Formula	Space group	Case	Functional	Remark	Result	lab value
tetragonal MgAg2GeTe4	No. 82	-	Meep, on r2SCAN with the gap of HSE06	-	wire-grid polarisation extinction ratio for 248 nm light 39.2 dB; transmission of the wire grid at 248 nm 43 %	-
L-Mg2NF	-	at 20 GPa	OFR2	-	calculated band gap 3.02 eV	-
Zr2VTe4	C2/m	-	r2SCAN+rVV10	-	unsigned quadrupole coupling constant (QCC) of V 1.14 MHz; V NQR frequency ν_NQR (highest line) 0.227 MHz	-
monoclinic VTiN2	No. 12	+0.75% uniaxial strain along [001]	r2SCAN meta-GGA	-	density of states within about 0.2 eV of the Fermi energy 0.325 states/eV per atom; strain energy 0.595 meV per atom; uniaxial stress σ (positive in tension) 3.078 GPa	-
trigonal CdPb2SeTe2	No. 156	neutral antisite Cd on the Te sublattice (Cd_Te) (next to 6 Pb), 24-atom cell, from the pure elements	SOGGA	-	formation energy 2.03 eV	-
trigonal ZrSe2O6	No. 164	-	SCAN+rVV10	doubtful: it includes the strain energy of another functional's geometry	formation enthalpy -1.86 eV per atom	ZrSe2O6 (phase not stated): formation enthalpy = -1609.5 kJ/mol (298.15 K, HF solution calorimetry)
Rb4GaBr5	I4	-	r2SCAN+rVV10	-	m* of holes parallel to the (001) plane 21 m_0; effective mass of holes in the c direction 0.68 m_0	-
NbP(101) on Zr(10-11)	-	-	r2SCAN+rVV10	-	work of separation 5.15 J/m²; shortest interfacial contact distance 2.62 Å; work function difference (film minus the substrate) 1.71 eV	-
monoclinic Ti2ZrGeO8	No. 8	at 10 GPa	GLLB-SC	-	direction-averaged hole mass mh (harmonic mean) 4.946 m_0	-
rhombohedral IrMgSr3O6	No. 167	at 600 K	r2SCAN meta-GGA	-	lattice thermal conductivity κL 2.1 W m⁻¹ K⁻¹; isotopically pure κph 2.1 W m⁻¹ K⁻¹; lattice thermal conductivity of a polycrystal with 100 nm grains 1.9 W m⁻¹ K⁻¹; thermal diffusivity due to phonons 0.73 mm²/s; ρc_v 2.91 MJ/(m³ K); anharmonic phonon line width in % of frequency (heat-capacity-weighted average) 6.8	-
triclinic HgAgKBr6	No. 1	-	r2SCAN+rVV10	-	E_above_hull 57 meV per atom; atomization energy per atom 2.21 eV per atom; theoretical density 4.92 g/cc; formation enthalpy with spin-orbit coupling -0.684 eV per atom	-
Ti7NbN8	Fm-3m	-	r2SCAN meta-GGA	-	color coordinate L* 91; a* coordinate in CIELAB color space -5; CIELAB b* 36; CIE 1976 a,b chroma 37	-
pectolite (NaCa2Si3O9H)	-	O self-interstitial (O_i)	r2SCAN with HSE06 band edges	-	trap level Et − Ev (+2/+1) 0.19 eV; trap depth Ec − Et (+2/+1) 6.57 eV; trap level Et − Ev (+1/0) 1.10 eV; trap depth Ec − Et (+1/0) 5.66 eV; trap level Et − Ev (0/-2) 3.36 eV; trap depth Ec − Et (0/-2) 3.40 eV	-
CuMg2GaSe4	I-42m	at 300 K	r2SCAN meta-GGA	-	50% thermal conductivity accumulation frequency at 100 nm grain size 47 1/cm; 90% thermal conductivity accumulation frequency at 100 nm grain size 112 1/cm	-
monoclinic Ag2La2O5	No. 12	at 2 GPa	DFT (PBEsol)	without LO-TO splitting	highest Γ-point phonon frequency 570 1/cm	-
orthorhombic PuAuRbSe3	No. 63	-	r2SCAN+rVV10 shifted to the HSE06 gap	-	refractive index na at 589 nm 2.34; index of refraction for b-polarized light (589 nm) 2.66; refractive index n in the crystallographic c direction at λ = 589 nm 1.36	-
tetragonal PdCr4	No. 139	double counting: fixed, bands: pbesol, kelvin: 600	PBEsol+DMFT at 600 K with a fixed double counting, paramagnetic	-	DMFT bandgap Eg in the PM phase 0.0 eV; largest persistent on-site moment along one axis in the paramagnetic DMFT solution 2.16 μB; largest instantaneous local magnetic moment along one axis from DMFT 2.93 μB	-
CsMnIO6	P312	-	r2SCAN meta-GGA	-	unsigned quadrupole coupling constant (QCC) of Mn 11.2 MHz; Mn NQR frequency ν_NQR (highest line) 3.36 MHz; Vzz(I) 2.95 ×10²¹ V/m²; electric field gradient asymmetry η at the iodine nucleus 0.05; unsigned quadrupole coupling constant (QCC) of I 49.1 MHz; I NQR frequency ν_NQR (highest line) 14.7 MHz	-
triclinic AuMnNa2Br6	No. 1	-	r2SCAN+U+rVV10	-	site-projected magnetic moment of Mn 4.15 μB; site-projected magnetic moment of Au -0.09 μB	-
monoclinic Zr3PSe3	No. 11	-	r2SCAN meta-GGA	-	ε1 at 633 nm 4.7; imaginary part of the dielectric function at 633 nm 11	-
tetragonal SnSr4Se5	No. 79	(110) facet, outermost layer SrSe, subsurface SrSe, SrSe and SrSe, from the bulk band edges	r2SCAN+rVV10	-	surface ionization energy 4.15 eV	-
orthorhombic MnWP	No. 62	-	r2SCAN meta-GGA	-	elastic stiffness constant C11 391 GPa; elastic stiffness constant C12 220 GPa; elastic stiffness constant C13 116 GPa; elastic stiffness constant C22 325 GPa; elastic stiffness constant C23 135 GPa; elastic stiffness constant C33 357 GPa	-
BaFe2(P2O7)2	P-1	-	r2SCAN+U	-	DOS effective mass md* of the conduction band 21 m_0; CB effective density of states at 300 K 2.4e+21 cm^-3; energy difference from the first conduction band to the next with the same spin 0.04 eV; hole mass 11 m_0; m*_DOS,h 10 m_0; effective density of states in the valence band at 300 K 8e+20 cm^-3	-
Cs3GaGe2O7	C2/c	-	r2SCAN meta-GGA	-	conduction-band effective mass at 12° from the c axis 0.41 m_0; electron effective mass along [010] 0.45 m_0; conduction-band effective mass 12° off the bc-plane normal 0.47 m_0	-
CuPtAl3	P2/m	1 + 1 superlattice	HSE06 hybrid DFT	-	density of states within about 0.4 eV of the Fermi energy 0.163 states/eV per atom	-
triclinic Ag2AsPSe4	No. 1	hole-type charge carriers	r2SCAN with spin–orbit coupling	-	thermoelectric power (TEP) at 900 K with doping of 1e+18 per cubic centimetre 776 uV/K; thermoelectric power (TEP) at 900 K with doping of 1e+19 per cubic centimetre 578 uV/K; thermoelectric power (TEP) at 900 K with doping of 1e+20 per cubic centimetre 380 uV/K; thermoelectric power (TEP) at 900 K with doping of 1e+21 per cubic centimetre 186 uV/K	-
monoclinic Cu2BeGeSe2S2	No. 5	-	DFT (PBEsol)	-	formation enthalpy -0.44 eV per atom	-
monoclinic Ga4Au2Ba3	No. 12	-	r2SCAN meta-GGA	-	orbital-resolved DOS at EF for Ba 5d (eV⁻¹ per Ba atom) 0.51; orbital-resolved DOS at EF for Au 5d (eV⁻¹ per Au atom) 0.087; orbital-resolved DOS at EF for Ga 4s (eV⁻¹ per Ga atom) 0.036; orbital-resolved DOS at EF for Ga 4p (eV⁻¹ per Ga atom) 0.63	-
a-Se50Ge27Te23	-	-	r2SCAN+rVV10	a learned potential made the glass	electronic dielectric constant 7.91; static relative permittivity 12.2	-
CsCl-type BaO	No. 221	-	HSE06 hybrid DFT	-	calculated Eg^dir 3.198 eV; direction-averaged hole mass mh (harmonic mean) 0.879 m_0	BaO (NaCl type, Fm-3m): smallest direct gap = 3.98 eV (single crystal, 2 K, direct gap at X point)
YbMgGe	Pnma	-	r2SCAN meta-GGA	-	ε2^inter(3 eV) 17; ε2^inter(5 eV) 7.3	-
TiV3Al2	P4/nmm	-	r2SCAN meta-GGA	-	atomic volume 15.1 Å³/atom	-